Formula & Space group & Method & Remark & Result \\
\hline
ordered Sc0.625Ga0.375N & P4mm, No. 99 & SG4 & - & unit-cell volume (16 atoms) 169.6 Å³; volume per atom 10.60 Å³ \\
CsCoFeO4 & I-4 & r2SCAN+U+rVV10 & - & conventional cell volume (14 atoms) 272.0 Å³ \\
MgSb2O6 & P42/mnm & r2SCANh & - & volume of the unit cell 199.6 Å³; number of atoms in the cell 18 \\
CrNbO7Y & P-1, No. 2 & r2SCAN+rVV10 & - & cell volume V (40 atoms) 529.2 Å³ \\
WO2I2 & I4/m & r2SCAN+D4 & - & unit cell volume 1188 Å³; number of formula units Z 8 \\
Cd2SSe & P3m1 & SevenNet-l3i5 (machine-learned potential) & - & unit cell volume 224.4 Å³; number of formula units Z 2 \\
GaGeMo & Fdd2, No. 43 & r²SCAN & - & volume of the unit cell (Z = 8) 361.2 Å³ \\
Na2AuCoO4 & Amm2 & r²SCAN & not the ground state & unit cell volume (16 atoms) 221.6 Å³ \\
Ba3Ga4Si4Sr & P-6m2, No. 187 & HISS & - & cell volume V 310.7 Å³; number of formula units Z 1 \\
Al2WZn & I4/mmm, No. 139 & GGA-PBEsol & - & unit cell volume (8 atoms) 115.6 Å³; volume per atom 14.45 Å³ \\
BrNTh & P4/nmm, No. 129 & r2SCAN+rVV10 & - & cell volume 127.1 Å³; number of formula units Z 2; volume per atom 21.18 Å³ \\
InVO4 & P-1 & r2SCAN+rVV10 & - & cell volume V 131.4 Å³; number of formula units Z 2; volume per atom 10.95 Å³ \\